[r2SCAN] LaCuO3 in #62: Cu–O nearest-neighbor distance = 1.95 Å, La–O nearest-neighbor distance = 2.43 Å
[r2SCAN] Sr2CaPd8Pt in #166: shortest Pd–Pd distance = 2.70 Å, Pd–Pt nearest-neighbor distance = 2.75 Å, Sr–Pd nearest-neighbor distance = 3.11 Å, Ca–Pd nearest-neighbor distance = 3.13 Å
[r2SCAN+rVV10] ZnBeTe2 in Pmn21: Be–Te nearest-neighbor distance = 2.44 Å, Zn–Te nearest-neighbor distance = 2.61 Å
[r2SCAN] Ca2Pt7AlAs3 in #119: Pt–As nearest-neighbor distance = 2.38 Å, Pt–Al nearest-neighbor distance = 2.75 Å, shortest Pt–Pt distance = 2.75 Å, Ca–Pt nearest-neighbor distance = 3.07 Å